First-principles data

DFT-r2SCAN run on Mg14CdZnO16 [P4/mmm, No. 123] finished: unit cell volume (32 atoms) = 307.8 Å³, volume per atom = 9.620 Å³
r2SCAN+U run on SrMn3O4 [Pmmm] finished: unit cell volume (Z = 1) = 100.2 Å³
SCAN+rVV10 run on Sc2SbP [P6_3/mmc, No. 194] finished: unit cell volume = 174.0 Å³, number of formula units Z = 2
DFT-r2SCAN run on BaLuCuTe3 [Cmcm, No. 63] finished: unit cell volume (24 atoms) = 739.0 Å³
DFT-r2SCAN run on Zr2Ni3 [Cmcm] finished: unit cell volume = 301.0 Å³, number of formula units Z = 4
DFT-r2SCAN run on ordered Mg0.5Zn0.5O [P3m1, No. 156] finished: unit cell volume = 47.24 Å³, number of atoms in the cell = 4
DFT-PBEsol run on AgCu2I4 [P-42m, No. 111] finished: unit cell volume = 215.2 Å³, number of atoms in the cell = 7, volume per atom = 30.75 Å³
DFT-r2SCAN run on TiCrMn [Amm2, No. 38] finished: unit cell volume (24 atoms) = 328.1 Å³, volume per atom = 13.67 Å³
r2SCAN+rVV10 run on BaSr2Bi2 [P-3m1] finished: unit cell volume = 218.9 Å³, number of formula units Z = 1
DFT-PBE run on SiGe [P3m1, No. 156] finished: unit cell volume = 131.9 Å³, number of formula units Z = 3, volume per atom = 21.98 Å³
r2SCAN+rVV10 run on Pt2B [P-3m1, No. 164] finished: unit cell volume (Z = 1) = 39.12 Å³
r2SCAN+rVV10 run on Li9Cu2O2F7 [I4/mmm, No. 139] finished: unit cell volume (Z = 2) = 348.8 Å³
DFT-r2SCAN run on NaHf4Os3Au2 [P4/mmm, No. 123] finished: unit cell volume (10 atoms) = 183.7 Å³
optPBE-vdW run on PtSnSe4 [C2/m, No. 12] finished: unit cell volume = 306.4 Å³, number of atoms in the cell = 12, volume per atom = 25.53 Å³
DFT-r2SCAN run on YbPd5Al2 [I4/mmm, No. 139] finished: unit cell volume = 249.8 Å³, number of atoms in the cell = 16, volume per atom = 15.61 Å³
DFT (LDA) run on BaPbW2O8 [I-4, No. 82] finished: unit cell volume = 357.8 Å³, number of atoms in the cell = 24
DFT-r2SCAN run on VO [C2/m, No. 12] finished: unit cell volume = 195.2 Å³, number of atoms in the cell = 20
AM05 run on Hg2ZnTe3 [P3m1] finished: unit cell volume = 202.8 Å³, number of formula units Z = 1
DFT-PBEsol run on PbSb2O6-type SrSb2O6 [P-31m] finished: unit cell volume = 131.1 Å³, number of atoms in the cell = 9, volume per atom = 14.56 Å³
DFT-r2SCAN run on Mg3Ni2 [P4132] finished: unit cell volume (Z = 4) = 306.0 Å³, volume per atom = 15.30 Å³
PET-OMat-S (machine-learned potential) run on ZrNbMoC2 [R3m] finished: unit cell volume (hexagonal axes) = 200.0 Å³, number of atoms in the cell = 15
DFT-PBEsol run on Bi2I4O13 [P212121] finished: unit cell volume (76 atoms) = 1173 Å³
DFT-PBE run on BiSbS3 [Pmc2_1, No. 26] finished: unit cell volume = 530.1 Å³, number of formula units Z = 4
DFT-r2SCAN run on Na2AgRhF8 [Cmmm, No. 65] finished: unit cell volume = 336.5 Å³, number of formula units Z = 2, volume per atom = 14.02 Å³